crystal & space group & theory & remark & result \\
\hline
Ca$_{2}$P$_{2}$S$_{6}$ & No. 14 & r²SCAN & - & highest phonon frequency 625 cm-1; highest longitudinal phonon frequency at gamma 625 cm-1; mean phonon frequency 257 cm-1; Debye temperature of the mean phonon frequency 493 K; widest phonon gap 105 cm-1; zero point energy 47.8 meV/atom \\
RuSi$_{4}$P$_{4}$ & No. 1 & r²SCAN & - & highest phonon frequency 534 cm-1; highest longitudinal phonon frequency at gamma 534 cm-1; mean phonon frequency 329 cm-1; Debye temperature of the mean phonon frequency 631 K; widest phonon gap 9 cm-1; zero point energy 61.2 meV/atom \\
α-Nb$_{3}$Br$_{8}$ & - & r²SCAN+rVV10 & - & highest phonon frequency 308 cm-1; mean phonon frequency 156 cm-1; Debye temperature of the mean phonon frequency 300 K; zero point energy 29.0 meV/atom; isochoric specific heat at 298 K 0.283 J/(g K) \\
HgZnTe2 & Cm & r²SCAN+rVV10 & - & highest phonon frequency 193 cm-1; highest longitudinal phonon frequency at gamma 193 cm-1; mean phonon frequency 105 cm-1; Debye temperature of the mean phonon frequency 202 K; widest phonon gap 15 cm-1; zero point energy 19.6 meV/atom \\
MgInCrO$_{4}$ & No. 91 & r²SCAN+U & - & highest phonon frequency 665 cm-1; highest longitudinal phonon frequency at gamma 663 cm-1; mean phonon frequency 379 cm-1; Debye temperature of the mean phonon frequency 728 K; widest phonon gap 0 cm-1; zero point energy 70.5 meV/atom \\
Y$_{3}$Fe$_{2}$Al$_{3}$O$_{12}$ & No. 230 & r²SCAN+U & - & highest phonon frequency 836 cm-1; mean phonon frequency 401 cm-1; Debye temperature of the mean phonon frequency 770 K; widest phonon gap 68 cm-1; zero point energy 74.6 meV/atom; isochoric specific heat at 298 K 0.556 J/(g K) \\
Li$_{3}$Nb$_{4}$O$_{12}$ & No. 1 & r²SCAN & has imaginary modes; may be too low, without LO-TO splitting & highest phonon frequency 924 cm-1 \\
Fe$_{3}$TiSn$_{2}$(PO$_{4}$)$_{6}$ & No. 146 & r²SCAN+U & may be too low, without LO-TO splitting & highest phonon frequency 1235 cm-1 \\
BaMg5Si3 & Cmcm & r²SCAN & may be too low, without LO-TO splitting & highest phonon frequency 372 cm-1 \\
Mg$_{4}$AgZn & No. 97 & r²SCAN & - & highest phonon frequency 248 cm-1; mean phonon frequency 162 cm-1; Debye temperature of the mean phonon frequency 311 K; widest phonon gap 0 cm-1; zero point energy 30.2 meV/atom; isochoric specific heat at 298 K 0.523 J/(g K) \\
CeRhAs & No. 62 & r²SCAN & may be too low, without LO-TO splitting & highest phonon frequency 256 cm-1 \\
Mg$_{3}$Ni$_{3}$MnO$_{8}$ & No. 166 & r²SCAN+U & - & highest phonon frequency 689 cm-1; highest longitudinal phonon frequency at gamma 674 cm-1; mean phonon frequency 381 cm-1; Debye temperature of the mean phonon frequency 731 K; widest phonon gap 0 cm-1; zero point energy 70.9 meV/atom \\
FeAsO$_{4}$ & No. 74 & r²SCAN+U & - & highest phonon frequency 976 cm-1; highest longitudinal phonon frequency at gamma 974 cm-1; mean phonon frequency 406 cm-1; Debye temperature of the mean phonon frequency 779 K; widest phonon gap 70 cm-1; zero point energy 75.5 meV/atom \\
Heusler Co$_{2}$MnSn & - & r²SCAN & - & highest phonon frequency 273 cm-1; mean phonon frequency 196 cm-1; Debye temperature of the mean phonon frequency 376 K; widest phonon gap 0 cm-1; zero point energy 36.5 meV/atom; isochoric specific heat at 298 K 0.316 J/(g K) \\
GaRuF$_{6}$ & No. 148 & r²SCAN & - & highest phonon frequency 644 cm-1; highest longitudinal phonon frequency at gamma 643 cm-1; mean phonon frequency 308 cm-1; Debye temperature of the mean phonon frequency 592 K; widest phonon gap 21 cm-1; zero point energy 57.4 meV/atom \\
CuMgPtO$_{4}$ & No. 74 & r²SCAN & has imaginary modes; may be too low, without LO-TO splitting & highest phonon frequency 631 cm-1 \\